crystal  symmetry  theory  intensity reflection coefficient at 450 nm [%]  intensity reflection coefficient at 550 nm [%]  intensity reflection coefficient at 633 nm [%]  intensity reflection coefficient at 650 nm [%]
Sr2Ca3Si7  P-62m  r2SCAN  42  36  35  35
rhombohedral Ce1 S1 Se1 Y1  R3m, No. 160  r2SCAN  30  49  55  58
monoclinic C2 N1 V8  C2/m, No. 12  r2SCAN  56  56  56  57
orthorhombic Al1 Au1 Ca1 Ga1  Amm2, No. 38  r2SCAN  58  56  56  55
tetragonal Pd1 Sb2 Y1  P4/nmm, No. 129  r2SCAN  48  42  56  58
tetragonal Ga1 Ir1 Ni1 Sc1  I4̄m2, No. 119  r2SCAN  44  48  53  55
monoclinic C1 Nb6 S2  P2₁/c, No. 14  r2SCAN  54  56  58  59
monoclinic Cu8 Rb3 Se6  C2/m, No. 12  r2SCAN  23  25  24  24
orthorhombic La6 Ni1 Zn5  Immm, No. 71  r2SCAN  62  61  58  57
rhombohedral B2 H8 Pu1  R3̄m, No. 166  r2SCAN  9  9  11  11
rhombohedral P1 S3 Te4 Y8  R3̄m, No. 166  r2SCAN+rVV10  24  37  42  41
orthorhombic In1 Se5 Sn4  Immm, No. 71  r2SCAN+rVV10  66  59  55  55